| formula | space group | theory | result |
|---|---|---|---|
| monoclinic ScIrS₃ | C2/m | r2SCAN+rVV10 | volume 18.9 Å³/atom |
| monoclinic Al₂VCl₈ | C2/c | r2SCAN+U+rVV10 | rms displacement along one axis at 298 K (Al) 0.145 Å; rms displacement along one axis at 298 K (V) 0.138 Å; rms displacement along one axis at 298 K (Cl) 0.165 Å |
| monoclinic La₃Co₂In₃ | C2/m | r²SCAN | bulk modulus 60 GPa |
| Cu10ZnAl6 | P-31m | r²SCAN | electrons per atom (filled shells, Cu 3d) 9.7; band centre from the Fermi level (filled shells, Cu 3d) -3.83 eV; electrons per atom (filled shells, Zn 3d) 9.9; band centre from the Fermi level (filled shells, Zn 3d) -8.07 eV; electrons per atom (filled shells, Al 3p) 2.8; band centre from the Fermi level (filled shells, Al 3p) -4.22 eV |